Calculated properties

Compound  Space group  Theory  Remark  Result
TiWRuNi  F-43m  PET-OMat-S (machine-learned potential)  -  unit cell volume (16 atoms) 228.8 Å³
bcc Rb  -  r2SCAN  -  unit cell volume 189.8 Å³; number of atoms in the cell 2
orthorhombic Ba2CaZnO4  Cmmm, orthorhombic  MACE-MPA-0 (machine-learned potential)  -  unit cell volume (16 atoms) 294.1 Å³; volume per atom 18.38 Å³
orthorhombic Zr3FeN  Cmcm, orthorhombic  PET-OMat-S (machine-learned potential)  -  volume of the unit cell 323.0 Å³; number of atoms in the cell 20; volume per atom 16.15 Å³
orthorhombic Cd2Ga2O5  Pbca, orthorhombic  r2SCAN  -  unit cell volume 874.1 Å³; number of formula units Z 8
monoclinic Ge4SeTeS2  Pm, monoclinic  rVV10  -  unit cell volume 199.4 Å³; number of formula units Z 1
rhombohedral HgZn4Se5  R3m, rhombohedral  HSE06+D3  -  cell volume (hexagonal axes) 698.7 Å³; number of atoms in the cell 30; volume per atom 23.29 Å³
Heusler Pd2TiAl  -  r2SCAN  -  volume of the unit cell (16 atoms) 239.5 Å³
cubic Na4Br3F  Pm-3m, cubic  PBEsol  -  volume of the conventional unit cell (8 atoms) 188.3 Å³
monoclinic Pb5O4Te  P21/m, monoclinic  PBE  -  unit cell volume 509.8 Å³; number of formula units Z 2; volume per atom 25.49 Å³
rhombohedral TaNbB2  R-3m, rhombohedral  MACE-MPA-0 (machine-learned potential)  -  conventional cell volume (hexagonal axes) 146.4 Å³; number of atoms in the cell 12
rhombohedral Cu3FePdO8  R-3m, rhombohedral  r2SCAN  -  cell volume V (hexagonal axes, 39 atoms) 416.9 Å³; volume per atom 10.69 Å³
A15 V3Ir  Pm-3n, cubic  PET-MAD-S 1.6 (machine-learned potential)  -  conventional cell volume 107.4 Å³; number of formula units Z 2
rhombohedral HfTaC2  R-3m, rhombohedral  r2SCAN  -  conventional cell volume (hexagonal axes, Z = 3) 140.8 Å³
tetragonal CaGeSn2O6  P4/mmm, tetragonal  r2SCAN  -  unit-cell volume 129.9 Å³; number of formula units Z 1
cubic BiAs3O6  P4332, cubic  HSE06  -  unit cell volume 1469 Å³; number of formula units Z 8
t-ZrO2  -  PBEsol  -  conventional cell volume (Z = 2) 66.59 Å³
orthorhombic VNiIrPt  Pmmm, orthorhombic  HSE06  doubtful  unit cell volume 53.93 Å³; number of formula units Z 1; volume per atom 13.48 Å³
tetragonal MgZnGe2As4  I-4, tetragonal  rev-vdW-DF2  -  unit cell volume 386.8 Å³; number of formula units Z 2
orthorhombic Li2AuTaSe2S2  Fmm2, orthorhombic  HSE06  -  cell volume 752.4 Å³; number of atoms in the cell 32
orthorhombic LiAuO2  Cmcm, orthorhombic  PBEsol  -  unit-cell volume 198.4 Å³; number of atoms in the cell 16; volume per atom 12.40 Å³
rhombohedral Sc2Se2Te  R3m, rhombohedral  PBE+D3(BJ)  -  cell volume V (hexagonal axes) 370.0 Å³; number of atoms in the cell 15
monoclinic Cd2Si2P3As  C2, monoclinic  PBEsol  -  cell volume V (16 atoms) 344.7 Å³; volume per atom 21.55 Å³
trigonal Zr21Si6C6N22  P-3m1, trigonal  r2SCAN  -  unit-cell volume (Z = 1) 643.5 Å³